[r2SCAN] fluorite-type PtAl2 (Fm-3m): cell volume V (Z = 4) = 205.8 Å³, volume per atom = 17.15 Å³
[r2SCAN] Ru3V2Nb3 (Amm2, #38): cell volume V = 241.9 Å³, number of atoms in the cell = 16
[HSEsol] PbZn16Ge15Sb32 (P-4, #81): cell volume V (64 atoms) = 1805 Å³
[MACE-MPA-0 (machine-learned potential)] Mo2CrPtN (P4/mmm): cell volume V (5 atoms) = 65.64 Å³
[PET-OMAD-S (machine-learned potential)] Ag4NaSb2 (R-3m, #166): cell volume V (hexagonal axes) = 460.8 Å³, number of formula units Z = 3, volume per atom = 21.94 Å³
[HSE06] ordered AgAl0.25In0.75Se2 (C2, #5): cell volume V (32 atoms) = 875.1 Å³
[r2SCAN+U] BaSrVF6 (P-31c): cell volume V = 329.9 Å³, number of formula units Z = 2, volume per atom = 18.33 Å³
[r2SCAN] NbAl2 (Cmmm): cell volume V (Z = 4) = 193.2 Å³
[MACE-MPA-0+D3(BJ) (machine-learned potential)] BiSb3P4O4 (P1, #1): cell volume V (12 atoms) = 242.7 Å³
[PBEsol] double perovskite MoNiBa2O6: cell volume V = 509.2 Å³, number of formula units Z = 4
[r2SCAN] Sb6O8S (R-3): cell volume V (hexagonal axes) = 781.7 Å³, number of formula units Z = 3
[PBEsol] NaHS (P21/m): cell volume V = 99.53 Å³, number of atoms in the cell = 6
[r2SCAN] MgBeSiO7B2 (R3, #146): cell volume V (hexagonal axes) = 385.9 Å³, number of atoms in the cell = 36, volume per atom = 10.72 Å³
[EAM (force field)] Cu3Co3FeMo (P-4m2, #115): cell volume V (Z = 1) = 96.45 Å³
[HISS] B2 LaMg: cell volume V (Z = 1) = 64.09 Å³
[PBE] NbLiNa2O4 (P-6m2, #187): cell volume V (8 atoms) = 103.8 Å³, volume per atom = 12.98 Å³
[r2SCAN] AlCo4Fe (C2/m, #12): cell volume V (Z = 2) = 136.7 Å³
[r2SCAN] AlBiO3 (I4/mcm, #140): cell volume V = 214.1 Å³, number of atoms in the cell = 20
[PET-OMat-S (machine-learned potential)] Ru2Mo3Nb4 (P-3m1, #164): cell volume V (9 atoms) = 147.9 Å³
[PBEsol] CuGe2O5 (P-1, #2): cell volume V = 165.5 Å³, number of formula units Z = 2, volume per atom = 10.34 Å³
[SevenNet-l3i5 (machine-learned potential)] SnCaF6 (R-3, #148): cell volume V (hexagonal axes, Z = 3) = 451.7 Å³, volume per atom = 18.82 Å³
[WC] Ru4Pt (I4/mmm): cell volume V (Z = 2) = 139.0 Å³
[r2SCAN] ordered Mg0.25Hg0.25Zn0.5Se (P3m1, #156): cell volume V (8 atoms) = 202.0 Å³
[SevenNet-l3i5 (machine-learned potential)] Ti6NO (R-3, #148): cell volume V (hexagonal axes) = 337.5 Å³, number of formula units Z = 3, volume per atom = 14.06 Å³
[PBE] TiHf2SiO8 (Cmm2, #35): cell volume V = 263.2 Å³, number of formula units Z = 2
[r2SCAN] Ga2InBSb4 (R3m, #160): cell volume V (hexagonal axes, Z = 3) = 663.7 Å³
[r2SCAN+rVV10] PtLa2BaTe5 (P4/mbm, #127): cell volume V = 597.8 Å³, number of formula units Z = 2, volume per atom = 33.21 Å³
[r2SCAN] PdCa2H4 (I4/mmm, #139): cell volume V = 174.1 Å³, number of formula units Z = 2
[r2SCAN] GaAlS3 (Cc): cell volume V = 439.2 Å³, number of formula units Z = 4
[HSE06] MgCdY6Si4 (P4/mmm): cell volume V = 280.4 Å³, number of formula units Z = 1
[rSCAN] MoNbCSi (P3m1, #156): cell volume V (Z = 1) = 53.00 Å³, volume per atom = 13.25 Å³
[r2SCAN] BiThTe (P4/nmm, #129): cell volume V (6 atoms) = 189.2 Å³